crystal	symmetry	system	theory	remark	result
YAl2	P63/mmc	-	r2SCAN	-	electrons per atom (filled shells, Y 4d) 2.2; band centre from the Fermi level (filled shells, Y 4d) -1.87 eV; electrons per atom (filled shells, Al 3p) 2.2; band centre from the Fermi level (filled shells, Al 3p) -3.11 eV
P63/mmc Dy(10-11) on F-43m BAs(110)	-	-	r²SCAN+rVV10	this method failed a lab check: work of separation	work of separation 2.94 J/m²
In$_{3}$AlAs$_{4}$	P$\bar{4}$3m, No. 215	promethium-for-indium substitution (Pm$_{In}$), at the allowed chemical potentials that minimize its formation energy	r²SCAN+rVV10 with HSE06 band edges	-	formation energy with Fermi level at valence band top (charge +1) 2.44 eV; formation energy with Fermi level at valence band top (charge 0) 2.02 eV
NiPt$_{5}$Se$_{12}$	C2/m, No. 12	-	r²SCAN+rVV10	-	states at Fermi level with spin-orbit coupling 0.13 per eV per atom
MgO	Fm-3m	B on Mg's site next to Ga on Mg's site	HSE06	B_Mg–Ga_Mg(-2) has rearranged away from the named sites	transition level above valence band (0/-2) 5.81 eV; transition level below conduction band (0/-2) 0.73 eV
MgCd$_{3}$Te$_{4}$	P$\bar{4}$3m, No. 215	(100) surface plane, terminated by half a plane of Cd over 2 Te	r²SCAN+rVV10	-	tensile surface stress averaged over directions 0.1 N/m
Ca3FeRhO6	R-3c	-	r²SCAN+U	-	bulk over shear modulus 2.02; longitudinal sound speed 6.87 km/s; transverse sound speed 3.75 km/s; mean sound speed 4.19 km/s; Debye temperature 547 K; minimum lattice thermal conductivity 1.5 W/(m K)
Mg$_{2}$ZrPbO$_{6}$	R3, No. 146	(0001) in-plane biaxial strain of +2%	r2SCAN	-	volume 12.0 Å³/atom
I4$_{1}$/amd Sn (100) on a Fddd Ag$_{2}$SO$_{4}$ (011) substrate	-	-	r²SCAN+rVV10	-	shortest distance across 2.28 Å; interface dipole -1.05 eV
Sr$_{2}$CaO$_{3}$	P$\bar{3}$m1, No. 164	nitrogen-for-oxygen substitution (N$_{O}$), 2d position, fractional coordinates 1/3, 2/3, 0.85	HSE06	-	transition level above valence band (+2/+1) 1.11 eV; transition level below conduction band (+2/+1) 3.76 eV; transition level above valence band (+1/0) 1.14 eV; transition level below conduction band (+1/0) 3.73 eV; transition level above valence band (0/-1) 2.54 eV; transition level below conduction band (0/-1) 2.33 eV
YPaO$_{4}$	C2/m, No. 12	-	r2SCAN	-	electronic permittivity by r2SCAN 4.98
Nb$_{2}$Co$_{3}$Al	P6$_{3}$/mmc, No. 194	-	r2SCAN	-	lattice constant a 4.879 Å; lattice constant c 7.576 Å; density 8.285 g/cm³; mean distance to the nearest neighbour 2.481 Å; mean distance from Co to its 12 nearest neighbours 2.608 Å